According to r2SCAN meta-GGA, TaRuIrRh (space group Pmmm) has a computed band gap of 0.00 eV. According to r2SCAN meta-GGA, cesium silver scandium fluoride (Cs2AgScF6) (space group Fm-3m) has a volume of 18.1 Å³/atom. According to r2SCAN meta-GGA, Mg2GaSbO6 (space group R3) has a bulk over shear modulus of 1.90, a longitudinal sound speed of 7.63 km/s, a transverse sound speed of 4.24 km/s, a mean sound speed of 4.72 km/s, a Debye temperature of 645 K and a minimum lattice thermal conductivity of 1.9 W/(m K). According to r2SCAN+rVV10 shifted to the HSE06 gap, RuHCl5 (space group C2/c) has a refractive index at 589 nm (along b) of 2.60, a refractive index at 589 nm (at 15° from c) of 2.64 and a refractive index at 589 nm (at 37° from a) of 3.17. According to r2SCAN meta-GGA, SiZnOx glass (Si:Zn = 63:37) (remark: a learned potential made the glass) has a static dielectric constant of 6.571. At the r2SCAN meta-GGA level, the Ti-Pt-Zn compound Ti6PtZn5 (space group Cmmm) shows a sizes of spin moments (with spin-orbit coupling, Ti) of 0.71 μB. At the r2SCAN+rVV10 level, HfAlTiOx glass (Hf:Al:Ti = 67:22:11) (remark: a learned potential made the glass) shows an electronic dielectric constant of 4.21 and a static dielectric constant of 17.6. According to r2SCAN+rVV10, MnSiS4 (space group C2/m) has a field gradient Vzz (Mn) of -0.58 ×10²¹ V/m², a field gradient's asymmetry (Mn) of 0.14, a quadrupole coupling size (Mn) of 4.65 MHz, a highest NQR line (Mn) of 1.39 MHz, a field gradient Vzz (Si) of -0.31 ×10²¹ V/m² and a field gradient's asymmetry (Si) of 0.61. At the r2SCAN meta-GGA level, 1:2 ordered perovskite barium magnesium niobate (at 300 K) shows a lattice thermal conductivity of 5.2 W/(m K), an isotopically pure lattice thermal conductivity of 5.2 W/(m K), a lattice thermal conductivity in 100 nm grains of 3.6 W/(m K), a lattice thermal diffusivity of 2.1 mm²/s, an isochoric heat capacity of 2.45 MJ/(m³ K) and a heat capacity weighted anharmonic linewidth percent of frequency of 2.1. According to r2SCAN meta-GGA, dilute-limit Cu incorporation in Hf-Ta-Ir compound HfTaIr6 (space group Fm-3m) has a heat of solution of Cu of 0.44 eV, a heat of solution of Cu at saturation of 0.44 eV, a change of volume by one atom of Cu of -1.5 Å³ and an excess of the heat at saturation over that from the element of 0.00 eV. According to r2SCAN+rVV10, Hg2Ge2Sb3P (space group C2) has an energy of formation of 0.09 eV/atom. At the MACE-MPA-0 (machine-learned potential) level, Y3Ni2O6 (space group I4/mmm) shows an elastic constant C44 of 8.61 GPa and a Poisson's ratio (Hill average) of 0.351. According to r2SCAN meta-GGA, Au(AsF6)F (space group Imma) has an energy above hull of 16 meV/atom, a cohesive energy of 3.20 eV/atom, a density of 4.69 g/cm³ and a formation energy with spin-orbit coupling of -1.821 eV/atom. According to r2SCAN meta-GGA, the Ru-Ir-Zn compound RuIrZn6 (space group Pmm2) has a nearest neighbours (Zn–Zn) of 2.57 Å, a nearest neighbours (Ru–Zn) of 2.60 Å and a nearest neighbours (Ir–Zn) of 2.61 Å. At the HSE06 hybrid DFT level, magnesium manganese oxide (MgMn4O8) (space group Pm) shows a computed band gap of 2.57 eV. At the HSE06 hybrid DFT level, ZnTa2N4 (space group Fd-3m) shows a volume of 11.9 Å³/atom.